Computed values

When a crystalline Ru₃Al/amorphous HfO₂ stack, with 4.5 O/nm² at the interface is calculated with r2SCAN with HSE06 band edges (remark: a learned potential made the glass; doubtful), the barrier height Φ_Bp is 3.209 eV.
When Ti₂In₅/InGaAs₂(001) is calculated with r2SCAN with HSE06 band edges (remark: this method failed its lab check), the barrier height Φ_Bp is 0.60 eV.
We ran r2SCAN with HSE06 band edges on ErS on Ga2AsSb(001) (remark: this method failed its lab check; 4f levels left out) and found that its barrier height Φ_Bp is 0.61 eV.
When a CuTa/amorphous ZrO₂ stack is calculated with r2SCAN with HSE06 band edges (remark: a learned potential made the glass; doubtful), the barrier height Φ_Bp is 3.936 eV.